{"formula": "RbAgMnTe2", "sg": "Cmme, No. 67", "xc": "r2SCAN+rVV10", "net moment [μB/atom]": 0.00}
{"formula": "Cu2WTe4", "sg": "P-42m, No. 111", "xc": "r2SCAN+rVV10", "gap slope with pressure [meV/GPa]": -67.4, "computed gap slope with log volume [eV]": 1.55, "computed least direct gap slope with log volume [eV]": 0.56, "hydrostatic bulk modulus [GPa]": 23.0}
{"formula": "Fd-3m ZrMo2(110) on Fm-3m GeTe(110)", "xc": "r2SCAN+rVV10", "shortest distance across [Å]": 2.41, "interface dipole [eV]": -0.798}
{"formula": "CsKNaSb", "sg": "P-3m1", "xc": "r2SCAN+rVV10", "mean Bader charge (Cs) [e]": 0.62, "mean Bader charge (K) [e]": 0.71, "mean Bader charge (Na) [e]": 0.75, "mean Bader charge (Sb) [e]": -2.09}